Calculations on wurtzite aluminum nitride (space group No. 186) with PBEsol+D3 yield a volume of the conventional unit cell of 41.64 Å³ and a number of atoms in the cell of 4.
With HSE06 hybrid DFT, we obtain for C4 Ge3 Pb1 (space group No. 6) a unit cell volume (8 atoms) of 120.2 Å³ and a volume per atom of 15.02 Å³.
With r²SCAN+SOC, we obtain for Pd1 Pt5 V4 (space group No. 123) a unit-cell volume of 141.8 Å³ and a number of atoms in the cell of 10.
Calculations on Y5Ge4 (space group Pnma) with revTPSS yield a unit cell volume (36 atoms) of 852.1 Å³ and a volume per atom of 23.67 Å³.
With r²SCAN+rVV10, we obtain for Bi1 Sb3 Se6 (space group No. 11) a volume of the conventional unit cell of 558.6 Å³ and a number of formula units Z of 2.
Calculations on La1 Ni1 (space group No. 194) with BEEF-vdW yield a unit cell volume (4 atoms) of 96.10 Å³ and a volume per atom of 24.02 Å³.
With OFR2, we obtain for Ga1 V1 Zn1 (space group No. 194) a unit cell volume (6 atoms) of 83.15 Å³.
With HSE06 hybrid DFT, we obtain for Al1 La2 Te1 (space group No. 166) a volume of the conventional unit cell (hexagonal axes, Z = 3) of 398.5 Å³.